Simulation summary

We ran r²SCAN+rVV10 on rubidium sodium lead chloride (Rb2NaPbCl5) [Cmc21] and found that its mean Rb Bader volume is 27.6 Å3, its mean Na Bader volume is 9.8 Å3, its mean Pb Bader volume is 24.7 Å3 and its mean Cl Bader volume is 35.7 Å3.
When sodium palladium selenide (Na2PdSe2) [Cmc21] is calculated with r²SCAN, the enthalpy of formation is -0.95 eV/atom.
When Li3Bi3Te2O12 [Ia-3d] is calculated with derived from HSE06, and from the study of self-trapping (r²SCAN, with the carrier's self-interaction removed), with any spin-orbit correction, the computed energy gap, corrected for any spin-orbit coupling, minus the depth of the self-trapped electron state below the CBM is 0.87 eV.
When negative charge carriers (e⁻) in Zr3O3N2 [Cm] is calculated with r²SCAN+SOC, the Seebeck coefficient at 300 K and a carrier concentration of 1e+18 cm⁻³ is -564 μV/K, the Seebeck coefficient at 300 K and a carrier concentration of 1e+19 cm⁻³ is -367 μV/K, the Seebeck coefficient at 300 K and a carrier concentration of 1e+20 cm⁻³ is -181 μV/K and the Seebeck coefficient at 300 K and a carrier concentration of 1e+21 cm⁻³ is -40 μV/K.
When Hf4ZnC2N [R-3m] is calculated with r²SCAN, the αV/3 at 300 K (r2SCAN, full QHA) is 7.8 ppm/°C and the percentage of the positive CTE contribution offset by negative-Grüneisen modes at 300 K (r2SCAN) is 0.00 %.
When a (101) slab of iron silicide (Fe8Si) [I4/mmm] (thickness t = 12.5 Å) is calculated with r²SCAN (remark: doubtful: this method may have relaxed the cell to another structure than the given one), the magnetic moment per atom is 2.38 μB per atom.
We ran r²SCAN on ScPt2Zn4 [P42/mnm] and found that its abs. cross section per particle volume (small sphere in water, 400–700 nm) is 18 μm²/μm³ and its abs. cross section per particle volume (small sphere in water, 700–1350 nm) is 4.8 μm²/μm³.
When Hg3Se2S [Cc] is calculated with HSE06+SOC, the ni at 300 K is 7.8e+17 per cm³, the ni at 600 K is 3e+18 per cm³ and the ni at 900 K is 7.1e+18 per cm³.
When intermetallic MgFePd2 [P4/mmm] is calculated with r²SCAN, the imaginary dielectric function ε2 (interband only) at 0.5 eV is 60, the imaginary dielectric function ε2 (interband only) at 0.75 eV is 67, the imaginary dielectric function ε2 (interband only) at 1 eV is 50, the imaginary dielectric function ε2 (interband only) at 1.25 eV is 31, the imaginary dielectric function ε2 (interband only) at 1.5 eV is 26 and the imaginary dielectric function ε2 (interband only) at 2 eV is 21.
When intermetallic LuCr2Ga4 [I4/mmm] is calculated with r²SCAN, the elastic shear modulus is 56 GPa and the elastic modulus is 139 GPa.
We ran r²SCAN+rVV10 on lithium bismuth mercury sulfide (LiBiHg2S4) [I-42m] and found that its Li-site Vzz is -0.025 ×10²¹ V/m², its EFG asymmetry (Li) is 0.00, its magnitude of the Li quadrupole coupling constant is 0.025 MHz, its highest Li NQR frequency is 0.012 MHz, its Bi-site Vzz is 1.90 ×10²¹ V/m² and its EFG asymmetry (Bi) is 0.00.
When Au2Al2SeTe3 [C2] is calculated with SevenNet-0 (machine-learned potential) (remark: without LO-TO splitting), the top zone-centre optical mode is 318 cm⁻¹.
When intermetallic Ni2Pd5Cu4Au [P4/mmm] (double counting: fixed, bands: r2scan, kelvin: 600) is calculated with r²SCAN+DMFT at 600 K with a fixed double counting, paramagnetic, the PM-state E_gap (DMFT) is 0.0 eV.
We ran r²SCAN on intermetallic Ca2MgAg3Sn4 [P-4m2] and found that its mean atoms-in-molecules (AIM) charge on Ca is 1.44 e, its mean atoms-in-molecules (AIM) charge on Mg is 1.53 e, its mean atoms-in-molecules (AIM) charge on Ag is -0.65 e and its mean atoms-in-molecules (AIM) charge on Sn is -0.62 e.
When intermetallic YNi2Zn5 [Immm] is calculated with r²SCAN, the Y 4d orbital occupancy per atom is 2.5, the occupied Y 4d band centre relative to EF is -2.15 eV, the Ni 3d orbital occupancy per atom is 9.1, the occupied Ni 3d band centre relative to EF is -1.81 eV, the Zn 3d orbital occupancy per atom is 10 and the occupied Zn 3d band centre relative to EF is -7.39 eV.
When barium zinc vanadium oxide (Ba2ZnV2O8) [P21/c] is calculated with BLYP, the enthalpy of formation is -2.76 eV/atom.
When orthorhombic AlO2H(100) with a rhombohedral RbSmS2(10-14) overlayer is calculated with r²SCAN+rVV10 with HSE06 band edges (remark: 4f levels left out), the valence band lineup (film measured from the substrate) is 2.67 eV and the conduction band lineup (film measured from the substrate) is -2.09 eV.
We ran GGA-PBEsol on Mg2OS [Pmmn] (at 2 GPa) and found that its volume per atom is 13.5 Å3/atom.
When intermetallic BaMg3 [Pmmm] is calculated with r²SCAN, the density of electronic states g(E) within roughly 0.2 eV on either side of the Fermi level is 0.691 states/eV per atom, the Drude ħω_p (rms average over x, y and z) is 4.960 eV and the orientation-averaged ρλ product is 14.33 10⁻¹⁶ Ω m².
We ran HSE on a nitrogen–magnesium defect pair (N_O–Mg_Hf) in monoclinic HfO2 [P21/c] and found that its (+2/+1) double donor level above the valence band is 1.99 eV, its (+2/+1) double donor level below the conduction band is 3.69 eV, its (+1/0) donor level above the valence band is 2.22 eV, its (+1/0) donor level below the conduction band is 3.47 eV, its (0/−3) transition level above the valence band is 2.57 eV and its (0/−3) transition level below the conduction band is 3.12 eV.
When KZr2Te6 [Amm2] is calculated with r²SCAN+rVV10, the intraband plasma frequency is 4.03 eV, the RMS Fermi velocity is 12.0 ×10⁵ m/s, the interconnect figure of merit ρλ is 41.0 ×10⁻¹⁶ Ω m², the min. plasma freq. is 0.40 eV, the ħω_p (max) is 6.89 eV and the ρλ product along the best axis is 14.9 ×10⁻¹⁶ Ω m².
We ran r²SCAN on LaPtGa [P-6m2] and found that its enthalpy of formation is -1.10 eV/atom.
When LiMgPb2 [P4/mmm] is calculated with r²SCAN, the intraband plasma frequency is 8.66 eV, the RMS Fermi velocity is 14.6 ×10⁵ m/s, the interconnect figure of merit ρλ is 9.83 ×10⁻¹⁶ Ω m², the min. plasma freq. is 8.62 eV, the ħω_p (max) is 8.74 eV and the ρλ product along the best axis is 9.83 ×10⁻¹⁶ Ω m².
We ran r²SCAN+U on radium cobalt molybdenum oxide (Ra2CoMoO6) [Fm-3m] and found that its energy separation to the next valence band of the same spin is 0.01 eV.
We ran r²SCAN+rVV10 on trigonal SnS2(0001) deposited on trigonal Ge2Sb2Te5(0001) and found that its work of separation is 0.238 J m-2, its shortest interfacial contact distance is 3.57 Å and its interface dipole (ID) is 0.581 eV.
When cadmium hafnium titanium oxide (Cd2HfTiO6) [R3] (+3% axial strain along [0001] at fixed cross-section) is calculated with r²SCAN (remark: doubtful), the harmonic average of the effective mass of holes over crystal directions is 1.757 mₑ.
We ran r²SCAN on the 119Sn Mössbauer spectrum of Sr2IrCu3Sn4 [P-4m2] and found that its ⟨δ⟩ relative to CaSnO3 or SnO2 is 1.86 mm/s.
When a (111) slab of intermetallic LiSr2Ga7 [P-4m2] is calculated with r²SCAN, the work function φ is 3.57 eV.
When Sc5SbBi4 [I4/m] is calculated with MACE-MPA-0 (machine-learned potential), the min. optical phonon freq. at Γ (imag. as negative) is 48.33 cm⁻¹.
We ran r²SCAN on Cu2InGa2 [P63/mmc] and found that its intraband plasma frequency is 7.36 eV, its RMS Fermi velocity is 9.77 ×10⁵ m/s, its interconnect figure of merit ρλ is 9.49 ×10⁻¹⁶ Ω m², its min. plasma freq. is 6.63 eV, its ħω_p (max) is 7.69 eV and its ρλ product along the best axis is 8.99 ×10⁻¹⁶ Ω m².
When K5(PO4)F2 [Amm2] is calculated with r²SCAN, the nearest-neighbour bond length d(P–O) is 1.55 Å, the nearest-neighbour bond length d(K–F) is 2.58 Å and the nearest-neighbour bond length d(K–O) is 2.61 Å.
When Ir2Cu2Pt [C2/m] is calculated with DFT-LDA, the volume per atom is 13.1 Å3/atom.